Calculated properties

HSE06 gives SnSi2GeSe8 (C2) an average nearest-neighbor distance around Ge (CN = 4) of 2.380 Å and an average nearest-neighbor distance around Si (CN = 4) of 2.277 Å. r2SCAN predicts that monoclinic SnSiGe3O9 (No. 5) has an average nearest-neighbor distance around Ge (CN = 4) of 1.755 Å and an average nearest-neighbor distance around Si (CN = 4) of 1.761 Å.